First-principles data

According to r2SCAN, Pd2Sb [Cmc2_1] has a unit cell volume (24 atoms) of 422.1 Å³ and a volume per atom of 17.59 Å³.

According to PET-OMat-S (machine-learned potential), Ta3Si4C5Ge2 [Cm] has a conventional cell volume of 387.5 Å³, a number of formula units Z of 2 and a volume per atom of 13.84 Å³.

According to r2SCAN, SrAuHg4 [P-6] has a volume of the unit cell of 152.2 Å³ and a number of formula units Z of 1.

According to PBEsol, CaC2 [I4/mmm] has a cell volume of 92.50 Å³ and a number of atoms in the cell of 6.

At the MACE-MPA-0 (machine-learned potential) level, RuIrCuAl [P4mm] shows a unit-cell volume of 53.42 Å³, a number of formula units Z of 1 and a volume per atom of 13.35 Å³.

According to r2SCAN, Y2Si3Ge3 [C2/m] has a unit cell volume (32 atoms) of 635.2 Å³.

At the HSE06 level, Sc6AsN5 [P31m] shows a unit cell volume of 189.3 Å³ and a number of atoms in the cell of 12.

According to PBEsol, Ra4AsP3H4 [R3m] has a unit cell volume (hexagonal axes, Z = 3) of 942.9 Å³.

According to r2SCAN, TlMnRhSe3 [R3m] has a cell volume V (hexagonal axes, 18 atoms) of 422.6 Å³.

At the r2SCAN+rVV10 level, Co2SeI2 [I-4m2] shows a volume of the conventional unit cell (10 atoms) of 286.6 Å³ and a volume per atom of 28.66 Å³.

According to revPBE+D3, CsGdHgSe3 [Cmcm] has a volume of the conventional unit cell of 742.6 Å³ and a number of formula units Z of 4.

According to HSE06+D3, Hf2PTe2 [R-3m] has a unit cell volume (hexagonal axes) of 343.6 Å³ and a number of formula units Z of 3.